DFT results

Task: estimate the r²SCAN+rVV10 result for Cs$_{2}$TeSe$_{2}$ (Imm2, #44).
Answer: maximum thickness-mode coupling k_t² for longitudinal bulk acoustic waves 68.4 %, highest longitudinal piezoelectric charge constant 321.7 pC/N, maximum longitudinal piezoelectric constant e$_{33}$ 3.33 C/m2, piezoelectric voltage coefficient g$_{33}$ along the direction of its maximum 227.9 mV m/N, hydrostatic piezoelectric coefficient d$_{h}$ 234.3 pC/N and maximum shear piezoelectric coefficient 331.5 pC/N

Q: What does r²SCAN+rVV10 give for Cs2MgCdCl6 (P-3m1)?
A: The ρ$_{calc}$ is 3.60 g/cm^3, the energy above the convex hull of competing phases is 7 meV atom⁻¹ and the atomisation energy per atom is 3.36 eV atom⁻¹.

Task: estimate the r²SCAN+U result for LiCoGeF$_{8}$ (P$\bar{1}$, #2).
Answer: ρ$_{calc}$ 3.69 g/cm^3

Task: estimate the HSEsol result for wurtzite ZnS (P63mc).
Answer: calculated band gap E$_{g}$ 3.41 eV
Experimentally, ZnS (P63mc) has a band gap of 3.91 eV (2H, 2 K, gap at Gamma).

Q: What does DFT (LDA) give for a 2D slab of tungsten disulphide (P6$_{3}$/mmc, #194) (1L nanosheet)?
A: The cleavage energy E$_{cl}$ is 0.34 J/m².

Task: estimate the PET-OMAD-S (machine-learned potential) result for HfNb$_{3}$C$_{4}$ (Pm$\bar{3}$m, #221).
Answer: compression modulus 264 GPa

Task: estimate the PBE+U result for Gd$_{2}$Fe$_{5}$B$_{2}$C$_{2}$ (C2/m, #12).
Answer: largest local spin magnetic moment μ$_{spin}$ 7.030 μB

Task: estimate the r²SCAN+rVV10 result for RhReAs2Te2 (Pc).
Answer: ρ$_{calc}$ 9.49 g/cm^3, energy above the convex hull of competing phases 19 meV atom⁻¹ and atomisation energy per atom 4.51 eV atom⁻¹

Task: estimate the r²SCAN, from the Fermi surface result for C15 YIr$_{2}$.
Answer: average Drude plasma frequency 2.44 eV

Task: estimate the DFT-HSE06 result for LuCuMgTe$_{3}$ (R3m, #160).
Answer: calculated E$_{g}$ (direct) 2.21 eV

Task: estimate the DFT-PBE result for Sc6OsPd2 (P-62m).
Answer: ρ$_{calc}$ 6.03 g/cm^3, energy above the convex hull of competing phases 32 meV atom⁻¹, atomisation energy per atom 5.05 eV atom⁻¹ and N(E$_{F}$) 1.69 per eV per atom

Q: What does r²SCAN+rVV10 give for Rb$_{2}$Zn$_{3}$GeAs$_{4}$ (C222, #21)?
A: The volume per atom is 24.2 Å³ per atom.